CuTcI6 [C2/m, #12] / r2SCAN+rVV10 / energy above hull: 51 meV/atom / cohesive energy: 2.58 eV/atom / states at Fermi level: 0.35 per eV per atom / unenhanced Sommerfeld coefficient: 6.72 mJ/(mol K²) / density: 5.67 g/cm³ / formation energy with spin-orbit coupling: -0.142 eV/atom
Ba4PdSn [C2/c] / DFT (r2SCAN) / energy above hull: 86 meV/atom / cohesive energy: 3.11 eV/atom / states at Fermi level: 0.67 per eV per atom / unenhanced Sommerfeld coefficient: 9.54 mJ/(mol K²) / density: 4.84 g/cm³ / formation energy with spin-orbit coupling: -0.524 eV/atom
Nb4AuAlC2 [P-6m2, #187] / DFT (r2SCAN) / energy above hull: 24 meV/atom / cohesive energy: 6.53 eV/atom / states at Fermi level: 0.37 per eV per atom / unenhanced Sommerfeld coefficient: 6.88 mJ/(mol K²) / density: 8.69 g/cm³ / formation energy with spin-orbit coupling: -0.543 eV/atom
AmTl9Po6 [I4/m] / r2SCAN+rVV10 / energy above hull: 0.0 meV/atom / cohesive energy: 2.81 eV/atom / states at Fermi level: 0.37 per eV per atom / unenhanced Sommerfeld coefficient: 13.9 mJ/(mol K²) / density: 10.21 g/cm³ / formation energy with spin-orbit coupling: -0.333 eV/atom
Pt3Cu2Ag [P-3m1, #164] / DFT (r2SCAN) / energy above hull: 4 meV/atom / cohesive energy: 4.76 eV/atom / states at Fermi level: 0.39 per eV per atom / unenhanced Sommerfeld coefficient: 5.52 mJ/(mol K²) / density: 15.74 g/cm³ / formation energy with spin-orbit coupling: -0.135 eV/atom
Ce2Co2Ge2C [C2/m, #12] / DFT (r2SCAN) / energy above hull: 0.0 meV/atom / cohesive energy: 5.24 eV/atom / states at Fermi level: 0.74 per eV per atom / unenhanced Sommerfeld coefficient: 12.11 mJ/(mol K²) / density: 7.62 g/cm³
La2Pt4Ge3P [Pm] / DFT (r2SCAN) / energy above hull: 31 meV/atom / cohesive energy: 5.62 eV/atom / states at Fermi level: 0.50 per eV per atom / unenhanced Sommerfeld coefficient: 11.7 mJ/(mol K²) / density: 11.38 g/cm³ / formation energy with spin-orbit coupling: -1.044 eV/atom
Ce2Mo2C3 [C2/m, #12] / DFT (r2SCAN) / energy above hull: 0.0 meV/atom / cohesive energy: 6.37 eV/atom / states at Fermi level: 0.66 per eV per atom / unenhanced Sommerfeld coefficient: 10.85 mJ/(mol K²) / density: 7.94 g/cm³